With EAM (force field), we obtain for Ag2Co3Cu3 (space group P3m1, #156) a bulk modulus of 127 GPa.
Calculations on BaGeZn (space group P-6m2, #187) with DFT-r2SCAN yield a theoretical band gap of 0.00 eV.
Calculations on alpha-OsP4 (space group P21/c) with DFT-r2SCAN yield a lattice constant a of 4.708 Å, a lattice constant b of 4.694 Å and a lattice constant c of 7.123 Å.
Calculations on Tl2SrI8 (space group C2/m) with r2SCAN+rVV10 yield an energy above hull of 93 meV/atom, a cohesive energy of 2.38 eV/atom, a density of 4.81 g/cm³ and a formation energy with spin-orbit coupling of -0.709 eV/atom.
With DFT-r2SCAN, we obtain for CuLu5S2Se6 (space group R3m, #160) (remark: doubtful) a hole mass (harmonic mean over directions) of 1.021 m_e.
With r2SCAN+rVV10 with HSE06 band edges, we obtain for the hexagonal BN (0001)/zircon-type HfSiO4 (101) heterojunction a valence offset (film less substrate) of 0.02 eV and a conduction offset (film less substrate) of -1.76 eV.
With DD-RSH-CAM, we obtain for a Nb self-interstitial in lutetium niobate (space group P2/c, #13) a transition level above valence band (+5/+4) of 2.09 eV, a transition level below conduction band (+5/+4) of 3.92 eV, a transition level above valence band (+4/+3) of 3.12 eV, a transition level below conduction band (+4/+3) of 2.89 eV, a transition level above valence band (+3/+2) of 3.80 eV and a transition level below conduction band (+3/+2) of 2.22 eV.
Calculations on EuO24P6Zr4 (space group R-3, #148) with DFT-r2SCAN yield a mean Bader charge (Eu) of 1.73 e, a mean Bader charge (Zr) of 2.82 e, a mean Bader charge (P) of 3.91 e and a mean Bader charge (O) of -1.52 e.
Calculations on NaCl-type lanthanum monoxide with DFT-r2SCAN yield a mean Bader basin volume (La) of 21.0 Å³ and a mean Bader basin volume (O) of 13.1 Å³.
Calculations on GeO6PtSr (space group P-31c, #163) with DFT-r2SCAN yield an electron mass (in the ab plane) of 8.5 m_e.
Calculations on Al3Ho2Si2(001) surface (space group C2/m, #12) (half a plane of Al termination above Al and Ho) with DFT-r2SCAN yield an outer atoms move out from slab middle (Al) of -0.06 Å.
Calculations on Co2Ni15Y2 (space group R-3m, #166) with DFT-r2SCAN yield a nearest neighbours (Co–Co) of 2.29 Å, a nearest neighbours (Ni–Ni) of 2.35 Å and a nearest neighbours (Y–Ni) of 2.92 Å.
Calculations on Rh2MoGa (space group P4/mmm) with DFT-r2SCAN yield a mean Bader basin volume (Rh) of 15.8 Å³, a mean Bader basin volume (Mo) of 13.5 Å³ and a mean Bader basin volume (Ga) of 10.8 Å³.
Calculations on Ag3Al5 (space group R3m, #160) (spin-orbit: if heavy) with r2SCAN with the coupling to phonons yield a Sommerfeld coefficient γ in r2SCAN, with any correction for spin-orbit coupling of 6.82 mJ/(mol K²).
With DFT-r2SCAN, we obtain for BBa2Ir2Si2 (space group C2/m, #12) an elastic constant (C46) of -1.3 GPa.
With DFT-r2SCAN, we obtain for the (110) surface of LaTa2Fe3 (space group P4/mmm) (8.6 Å film) a density of states within about 0.2 eV of the Fermi level of 0.917 states/eV per atom, a spin polarisation near the Fermi level of -17.02 % and a largest spin moment on one atom of 2.500 μB.